Computed values

We ran PET-OMat-S (machine-learned potential) on Pt5CuSi (space group P4/mmm) and found that its conventional cell volume (7 atoms) is 107.0 Å³.

We ran DFT-PBE on Pd12Sn3Sb (space group Pmm2) and found that its volume of the unit cell is 263.7 Å³ and its number of atoms in the cell is 16.

When Si$_3$Y$_5$ (space group I4/mcm, No. 140) is calculated with DFT-r2SCAN, the cell volume (Z = 4) is 777.6 Å³.

When AlGaP$_2$ (space group P$\bar{4}$m2, No. 115) is calculated with DFT-PBEsol, the volume of the conventional unit cell is 81.19 Å³, the number of atoms in the cell is 4 and the volume per atom is 20.30 Å³.

We ran DFT-PBEsol on Mg2SSe (space group P3m1) and found that its unit cell volume is 97.06 Å³ and its number of atoms in the cell is 4.

When Ag$_2$CaS$_2$ (space group P$\bar{3}$m1, No. 164) is calculated with optB88-vdW, the volume of the unit cell (5 atoms) is 104.0 Å³ and the volume per atom is 20.80 Å³.

We ran DFT-PBEsol on Ga4P2AsSb (space group P3m1) and found that its unit cell volume is 181.7 Å³ and its number of formula units Z is 1.

We ran DFT-r2SCAN on Na$_2$SSe$_3$TiZn (space group Cm, No. 8) and found that its unit-cell volume (16 atoms) is 387.5 Å³ and its volume per atom is 24.22 Å³.

When As$_2$BaGeSr (space group P2$_1$, No. 4) is calculated with DFT-r2SCAN, the unit cell volume is 599.3 Å³ and the number of formula units Z is 4.

When I$_5$LaO$_{16}$V (space group P2$_1$/c, No. 14) is calculated with PBE+U, the unit cell volume (Z = 4) is 1491 Å³.

We ran DFT-r2SCAN on NaLiBa2H6 (space group P-6m2) and found that its unit cell volume (20 atoms) is 278.8 Å³.

We ran DFT-HSE06 on O$_7$Rh$_2$Th$_2$ (space group Fd$\bar{3}$m, No. 227) and found that its conventional cell volume is 1126 Å³, its number of atoms in the cell is 88 and its volume per atom is 12.80 Å³.